Calculated properties

CdIr2Se4 (space group Fd-3m)
functional: r2SCAN+rVV10
conventional cell volume: 1219 Å³
number of formula units Z: 8

Ni2FePdO6 (space group R3)
functional: r²SCAN
unit-cell volume (hexagonal axes, Z = 3): 294.9 Å³